Computed values

Within PBE, BeN2Zr (space group Cm) is found to have a net moment per formula unit of 0.00 μB. Within r2SCAN+rVV10, Al2H9Li3 (space group P6_3/m) is found to have a total spin moment of 0.00 μB per formula unit. AgSbTe3 (space group R3m) was studied in r2SCAN+D4, where its total spin moment equals 0.00 μB/formula unit. Within r2SCAN+U+rVV10, MoO5P (space group P4/n) (remark: the magnetic order is undecided) is found to have a magnetic moment of 1.00 μB/formula unit. Within r2SCAN, N3Sb12SnTiZr19 (space group P1) is found to have a net moment of 0.00 μB/formula unit. Ag4LuPd4Y (space group Amm2) was studied in r2SCAN, where its net magnetic moment equals 0.00 μB per formula unit. Within PBE, MoSe3Y (space group P3m1) (remark: another spin order may be lower) is found to have a net moment per formula unit of 1.25 μB. Within r2SCAN, HfLi2MnS4 (space group P2/m) is found to have a net magnetic moment of 0.00 μB per formula unit. Within PBE+U, CaCr4Ni3O12 (space group Im-3) (remark: another spin order may be lower) is found to have a net moment of 14.0 μB/formula unit. Within HSE03, CoPtNi2Al4 (space group P4mm) (remark: another spin order may be lower) is found to have a net moment of 1.38 μB/formula unit. Within r2SCAN, titanium dioxide (TiO2) (space group Cm) is found to have a net moment of 0.00 μB per formula unit. AsHf3Rh3Sb2 (space group Imm2) was studied in r2SCAN, where its net moment per formula unit equals 0.00 μB. CCrFe2Sn (space group P4/mmm) was studied in r2SCAN (remark: another spin order may be lower), where its total magnetic moment equals 6.39 μB per formula unit. Within r2SCAN, Fe3InRh4 (space group P4/mmm) is found to have a net magnetic moment of 0.00 μB/formula unit. Within r2SCAN, AlHoTc (space group Imma) (remark: 4f moments left out) is found to have a total magnetic moment of 0.00 μB per formula unit. Within r2SCAN, PtSiTi (space group F-43m) is found to have a magnetic moment per formula unit of 0.00 μB. Fe3Ti (space group Fm-3m) was studied in r2SCAN, where its net magnetic moment per formula unit equals 5.42 μB. Within HSE06, FHfLaN2 (space group I4/mcm) is found to have a net moment of 0.00 μB per formula unit. Within r2SCANh, Ga16Ge8OS7 (space group I-4) is found to have a total magnetic moment per formula unit of 0.00 μB. Within r2SCAN, HfN2Ta2 (space group R-3m) is found to have a magnetic moment of 0.00 μB per formula unit. CoRuSi2 (space group P2_1) was studied in r2SCAN (remark: the magnetic order is undecided), where its net magnetic moment per formula unit equals 0.00 μB. MgNi3O4 (space group I4/mmm) was studied in r2SCAN+U, where its net moment equals 0.00 μB/formula unit. Within HSE06+D3, NaAlGe3 (space group Pnma) is found to have a net magnetic moment of 0.00 μB/formula unit. Within r2SCAN, CsFe2KO4 (space group I-4) is found to have a net magnetic moment of 0.00 μB/formula unit. Sc4P3Te (space group P63/mmc) was studied in r2SCAN, where its net moment equals 0.00 μB per formula unit. Within r2SCAN+rVV10, HfZrSnO6 (space group P-31c) is found to have a total magnetic moment of 0.00 μB/formula unit. Within r2SCAN+U, BaMo2O12P3 (space group R-3c) (remark: the magnetic order is undecided) is found to have a magnetic moment of 5.00 μB per formula unit. B14Bi7Fe6LaO42 (space group R-3) was studied in HSE06, where its total magnetic moment equals 0.00 μB per formula unit. C2Na2Pd (space group P-3m1) was studied in r2SCAN, where its total spin moment equals 0.00 μB/formula unit. Within r2SCAN, AgBa3Cu5Na (space group P2_1/m) is found to have a net magnetic moment per formula unit of 0.00 μB. Within HSE06, MgN2Zn2 (space group P-3m1) is found to have a magnetic moment per formula unit of 0.00 μB. Within optB88-vdW, MnCo3 (space group P63/mmc) is found to have a magnetic moment of 6.72 μB/formula unit.